First-principles data

LiBC₃ [Pmma] by r2SCAN meta-GGA → energy of formation -0.2 eV per atom
Ta₃TiC₄ (tantalum titanium carbide) [P4/mmm] by LDA+SOC (remark: doubtful: it includes the strain energy of another functional's geometry) → energy of formation -0.7 eV per atom
rutile-type IrO₂ by DFT (PBEsol) → energy of formation -0.9 eV per atom [observed: formation enthalpy = -249.4 kJ/mol]
In₃Ga₃P₅As [Cm] by MACE-MPA-0 (machine-learned potential) → energy of formation -0.3 eV per atom
NaMn₃O₆ (sodium manganese oxide) [C2/m] by DFT (PBE) → energy of formation -1.7 eV per atom
VWN₂ (vanadium tungsten nitride) [Imm2] by DFT (PBE) → energy of formation -0.7 eV per atom
LaBi₂O₄Cl [C2/c] by DFT (PBE) → energy of formation -2.0 eV per atom
ScInO₃ (scandium indium oxide) [R3c] by r2SCAN meta-GGA → energy of formation -2.8 eV per atom
PNbS₄ [I4̄] by MACE-MPA-0 (machine-learned potential) → energy of formation -0.3 eV per atom
Li2ThN2 [P-3m1] by HSE06 hybrid DFT → energy of formation -1.1 eV per atom
α-LiMgN [F4̄3m] by r2SCAN meta-GGA → energy of formation -0.8 eV per atom
wolframite-type MgWO₄ [P2/c] by HSE06 hybrid DFT → energy of formation -2.5 eV per atom [observed: formation enthalpy = -345.2 kcal/mol (298 K)]
CsP₂ (cesium phosphide) [Cmcm] by r2SCAN+rVV10 → energy of formation -0.5 eV per atom
Au-Ti-Al compound Au₂TiAl [Fm3̄m] by DFT (PBEsol) → energy of formation -0.5 eV per atom
SrCuSb (strontium copper antimonide) [P6₃/mmc] by HSE06 hybrid DFT → energy of formation -0.9 eV per atom
BiGaO₃ (bismuth gallium oxide) [Cm] by vdW-DF3-opt2 → energy of formation -1.7 eV per atom